Computed values

r²SCAN run on Ta2RuAu (P4/mmm) finished: cell volume (Z = 1) = 66.48 Å³
TM run on Ru3Si2B2 (Cmmm) finished: unit cell volume = 151.0 Å³, number of atoms in the cell = 14
r2SCAN+rVV10 run on BiSb3Se6 (P21/m) finished: conventional cell volume (20 atoms) = 558.8 Å³
r²SCAN run on Ca2Y2O5 (P-3m1) finished: volume of the conventional unit cell (Z = 6) = 749.0 Å³
PET-OMat-S (machine-learned potential) run on Hf3TiO8 (C2/m) finished: unit cell volume = 292.4 Å³, number of formula units Z = 2
PBEsol run on tricopper antimonide (Cu3Sb) (P21/c) finished: conventional cell volume = 254.4 Å³, number of formula units Z = 4
CHGNet 0.3.0+D3(BJ) (machine-learned potential) run on indium monotelluride (InTe) (P63/mmc) (remark: doubtful: it relaxed to a cell whose proportions differ from the given one's by over 8%) finished: conventional cell volume (8 atoms) = 280.3 Å³, volume per atom = 35.04 Å³
MACE-MPA-0 (machine-learned potential) run on Ge2C3 (I-4m2) finished: cell volume V = 218.6 Å³, number of atoms in the cell = 20